DFT results

Crystal & Space group & Case & experiment & Functional & Remark & Result \\
\hline
α-MnSe & Fm$\bar{3}$m & - & density 5.45 g/cm³ (cubic, 298 K), a = 5.45 Å (α, cF8) & DFT (r2SCAN) & not the ground state & density 5.437 g/cm³; mean distance to the nearest neighbour 2.735 Å; lattice constant a 5.469 Å; mean distance from Mn to its 6 nearest neighbours 2.735 Å \\
Cs3RbK2As2 & P3m1 & - & - & DFT (r2SCAN) & - & hole mass (harmonic mean over directions) 1.589 m_e \\
PbFCl-type SmOCl & - & positive charge carriers (holes) & - & hybrid DFT (HSE06) & - & Seebeck coefficient at 600 K (doping 1e+18 per cm³) 810 μV/K; Seebeck coefficient at 600 K (doping 1e+19 per cm³) 612 μV/K; Seebeck coefficient at 600 K (doping 1e+20 per cm³) 415 μV/K; Seebeck coefficient at 600 K (doping 1e+21 per cm³) 226 μV/K \\
monoclinic (H$_{3}$O)K(HSO$_{4}$)$_{2}$ & P2$_{1}$/c & - & - & hybrid DFT (HSE06) & - & theoretical least direct gap 7.54 eV; theoretical band gap with spin-orbit coupling 7.54 eV \\
orthorhombic YPdSi$_{2}$ & Pnma & - & - & DFT (r2SCAN) & - & elastic constant (C11) 194 GPa; elastic constant (C12) 97.2 GPa; elastic constant (C13) 73.9 GPa; elastic constant (C22) 209 GPa; elastic constant (C23) 79.2 GPa; elastic constant (C33) 198 GPa \\
tetragonal Hf$_{4}$CoCu & P4/mmm & - & - & DFT (r2SCAN) & - & magnetisation 0.13 T; spin polarisation at Fermi level -26 % \\
monoclinic LuNbO$_{4}$ (010)/orthorhombic CsCuO (100) interface & - & - & - & r2SCAN+rVV10 & - & work of separation 0.874 J/m²; shortest distance across 2.09 Å; interface dipole 2.08 eV \\
CuRhO2 & P63/mmc & at 300 K & - & DFT (r2SCAN) & - & frequency below which heat is carried (50%) 91 cm-1; frequency below which heat is carried (90%) 218 cm-1 \\